DFT results

DFT-r2SCAN gives orthorhombic TiRhAu (space group Cmcm) an abs. cross section per particle volume (small sphere in water, 400–700 nm) of 10 μm²/μm³ and an abs. cross section per particle volume (small sphere in water, 700–1350 nm) of 4.1 μm²/μm³.
DFT-r2SCAN gives a (130)-oriented surface of orthorhombic Mo₃CoB₃ (space group Cmcm) (terminated by 2 B, with Mo₂B beneath) a vertical relaxation of surface boron (negative towards the centre of the slab) of -0.07 Å.
DFT-r2SCAN gives Li2CaEuF8 (space group I-4) a calculated bandgap of 0.1 eV.
HSEsol gives orthorhombic P (space group Cmc2₁) an E_form of 0.0 eV/atom. Measurements on P (red, triclinic) find a formation enthalpy of -17.6 kJ/mol (298 K).
DFT-r2SCAN gives MoN2 (space group P-6m2) (at 600 K) a cubic-to-harmonic force ratio in percent at classical thermal displacements of 14, a four-phonon percentage of the total scattering rate of heat-carrying phonons of 2 and a percent of lattice heat conduction due to interband phonon tunneling of 0.00.
DFT-r2SCAN gives monoclinic Ba₂PtZn₂ (space group C2/m) an abs. cross section per particle volume (small sphere in water, 400–700 nm) of 30 μm²/μm³ and an abs. cross section per particle volume (small sphere in water, 700–1350 nm) of 7.5 μm²/μm³.
r2SCAN with HSE06 band edges predicts that the Wᵢ defect in tetragonal SrWO₄ (growth conditions giving the lowest defect formation energy) (remark: further charges may be stable) has a charge-state +4 formation energy (E_F at the VB maximum) of -7.16 eV, a charge-state +3 formation energy (E_F at the VB maximum) of -5.25 eV, a charge-state +2 formation energy (E_F at the VB maximum) of -2.79 eV and a charge-state 0 formation energy (E_F at the VB maximum) of 4.85 eV.
DFT-r2SCAN predicts that TaGa (space group Cmcm) has an electronic density of states N(E_F) with SO coupling of 0.20 per eV per atom.
r2SCAN+rVV10 predicts that tetragonal Ag₂GaGeTe₄ (space group I4̄) has an elastic modulus c11 of 56.1 GPa, an elastic modulus c12 of 42.7 GPa, an elastic modulus c13 of 40.0 GPa, an elastic modulus c33 of 52.2 GPa, an elastic modulus c44 of 6.1 GPa and an elastic modulus c66 of 11.8 GPa.
r2SCAN+rVV10 shifted to the HSE06 gap gives monoclinic C₁₉H₁₇ClO (space group P2₁) a refractive index n_b at 589 nm of 1.83, a refractive index at 589 nm in a direction 10° from the a axis of 1.85 and a RI at 589 nm (close to the ab-plane normal) of 1.96.
DFT-r2SCAN gives Ga substituting for Ni (next to 4 Fe and 8 Ni) in Fe4Pt4Ni5 (space group P-1) (1 in 10) (remark: doubtful: it includes the strain energy of another functional's geometry) a substitutional energy of -0.1 eV.
SevenNet-l3i5 (machine-learned potential) predicts that rhombohedral LiSiNO (space group R3m) has a lowest zone-center optical phonon frequency (negative if imaginary) of 230.4 cm^-1.
HSE06 + SOC gives Ca3SnTe4 (space group P4/mmm) a σ/τ at zero doping and T = 600 K of 0.0024 ×10¹⁸ per Ω m s and a σ/τ at zero doping and T = 900 K of 0.063 ×10¹⁸ per Ω m s.
DFT-PBEsol predicts that orthorhombic Ti₂FeCo₂ (space group Immm) (-2% [001] uniaxial strain) has a d_max from Fe to its first coordination shell of 2.316 Å and a strain averaged over the two transverse directions of 0.625 %.
DFT-HSE06 gives a (100)-oriented surface of monoclinic La₅Ir₂O₁₂ (space group C2/m) (terminated by 2 La, with 4 O beneath, from the bulk band edges) an E_vac − E_VBM of 2.7 eV.
r2SCAN+rVV10 gives Fm3̄m Al(100)/I4/mmm Bi₂O₂Se(103), fit 2 a smallest cross-interface atomic separation of 1.80 Å and an interface dipole of 0.442 eV.